gallium(III) oxide (Ga$_2$O$_3$) in P3$_1$21 was studied in MACE-MPA-0 (machine-learned potential), where its volume of the conventional unit cell (Z = 3) equals 210.3 Å³.

CaZnO$_2$ in R$\bar{3}$m was studied in rigid-ion Morse (force field), where its volume of the conventional unit cell (hexagonal axes) equals 270.1 Å³ and its number of atoms in the cell equals 24.

Within DFT-HSE06, SrLaZnTaO$_6$ in P2$_1$ is found to have a volume of the conventional unit cell (20 atoms) of 257.0 Å³.

MgCd$_2$Zn$_3$Te$_6$ in P3m1 was studied in rVV10, where its volume of the conventional unit cell equals 393.8 Å³ and its number of atoms in the cell equals 12.

Within DFT-r2SCAN, LuGa2Ge2 in I4/mmm is found to have a volume of the conventional unit cell of 199.3 Å³, a number of formula units Z of 2 and a volume per atom of 19.93 Å³.

Pr$_3$TiSb$_5$ in P6$_3$/mcm was studied in DFT-r2SCAN, where its volume of the conventional unit cell equals 493.7 Å³, its number of atoms in the cell equals 18 and its volume per atom equals 27.43 Å³.

Ta2Ga in P63/mmc was studied in DFT-PBE, where its volume of the conventional unit cell (6 atoms) equals 102.3 Å³.

Within DFT-PBEsol, palladium diantimonide (PdSb$_2$) in Pnnm is found to have a volume of the conventional unit cell of 140.2 Å³ and a number of formula units Z of 2.

InGaF$_6$ in R$\bar{3}$ was studied in DFT-PBEsol, where its volume of the conventional unit cell (hexagonal axes) equals 316.3 Å³ and its number of formula units Z equals 3.

Lu$_2$MgSe$_4$ in Pnma was studied in DFT-r2SCAN, where its volume of the conventional unit cell (28 atoms) equals 703.6 Å³.

Within DFT-PBEsol, TiCuPtAl in F-43m is found to have a volume of the conventional unit cell (16 atoms) of 225.7 Å³.

Within r2SCAN+SOC, CaHfZrIr2 in I-4m2 is found to have a volume of the conventional unit cell (10 atoms) of 221.3 Å³ and a volume per atom of 22.13 Å³.

Within DFT-HSE06, GeTa$_2$O$_6$ in C2/c is found to have a volume of the conventional unit cell of 454.3 Å³ and a number of atoms in the cell of 36.

Within DFT (LDA), AgLiS in Cmcm is found to have a volume of the conventional unit cell of 207.4 Å³ and a number of atoms in the cell of 12.

Mn$_3$In$_2$Cl$_8$ in C2/m was studied in DFT-r2SCAN, where its volume of the conventional unit cell equals 730.3 Å³ and its number of formula units Z equals 2.

monoclinic AlGa4InP4Sb2 in #5 was studied in PET-OMat-S (machine-learned potential), where its volume of the conventional unit cell (Z = 2) equals 590.4 Å³.

delafossite ScAgO$_2$ in R$\bar{3}$m was studied in DFT-PBEsol, where its volume of the conventional unit cell (hexagonal axes) equals 162.9 Å³, its number of formula units Z equals 3 and its volume per atom equals 13.57 Å³.

BaGd$_2$O$_4$ in Pnma was studied in DFT-r2SCAN, where its volume of the conventional unit cell (28 atoms) equals 452.2 Å³.

Within DFT-r2SCAN, HfSnS$_2$Te$_2$ in Imma is found to have a volume of the conventional unit cell of 674.3 Å³ and a number of formula units Z of 4.

Within DFT-r2SCAN, potassium peroxide (K$_2$O$_2$) in Immm is found to have a volume of the conventional unit cell (8 atoms) of 151.5 Å³.

Pt$_3$Ni$_2$GeSi$_4$ in Amm2 was studied in DFT-r2SCAN, where its volume of the conventional unit cell (20 atoms) equals 292.7 Å³.

Within DFT-PBEsol, WMoN$_2$ in P$\bar{6}$m2 is found to have a volume of the conventional unit cell of 40.00 Å³ and a number of formula units Z of 1.

Within TM, NbAlC in P4/nmm is found to have a volume of the conventional unit cell of 77.67 Å³, a number of atoms in the cell of 6 and a volume per atom of 12.95 Å³.

ScAu$_2$Sn in P4/mmm was studied in AM05, where its volume of the conventional unit cell equals 76.16 Å³ and its number of atoms in the cell equals 4.

yttrium tantalate (YTaO$_4$) in P$\bar{4}$m2 was studied in DFT-PBE, where its volume of the conventional unit cell (Z = 1) equals 70.14 Å³ and its volume per atom equals 11.69 Å³.

LiPb$_2$Sn in Fm$\bar{3}$m was studied in PET-OMat-S (machine-learned potential), where its volume of the conventional unit cell (16 atoms) equals 442.5 Å³.

Within EAM (force field), FeCoPdNi in Pmmm is found to have a volume of the conventional unit cell of 49.25 Å³, a number of atoms in the cell of 4 and a volume per atom of 12.31 Å³.

Within MACE-MPA-0 (machine-learned potential), Sc$_2$Zn in I4/mmm is found to have a volume of the conventional unit cell (Z = 2) of 126.1 Å³ and a volume per atom of 21.02 Å³.

Within TPSS, MgTaAu2 in P4/mmm is found to have a volume of the conventional unit cell of 69.79 Å³ and a number of atoms in the cell of 4.

RePdO$_4$ in P2$_1$/c was studied in DFT-PBEsol, where its volume of the conventional unit cell equals 130.9 Å³, its number of atoms in the cell equals 12 and its volume per atom equals 10.91 Å³.

strontium disulfide (SrS$_2$) in I4/mcm was studied in DFT-PBEsol, where its volume of the conventional unit cell (12 atoms) equals 277.3 Å³.

Within DFT-HSE06, γ-tellurium dioxide is found to have a volume of the conventional unit cell (Z = 4) of 197.5 Å³.